DFT results

ensemble Monte Carlo (on r²SCAN's valleys corrected by HSE06) gives Ag2ZnSnS4 (space group I-4) (bands: hse06, direction: fastest, kelvin: 300, field: 100, length: 50) a peak drift velocity v_p of electrons of 1.76 10⁷ cm/s, a field E at which electron v_d reaches 90% of v_max of 32 kV/cm, a field strength at which the electron drift velocity v_d peaks of 44 kV/cm, an electron velocity roll-off from the peak field E_p to 2E_p of 27 %, an electron drift velocity at 100 kV/cm of 1.18 10⁷ cm/s and an ensemble-averaged electron energy at a field strength of 100 kV/cm of 0.602 eV.
r²SCAN predicts that Hf5ScSi4 (space group P4/m, tetragonal) has a total spin magnetic moment with spin-orbit coupling of 0.28 μB per formula unit.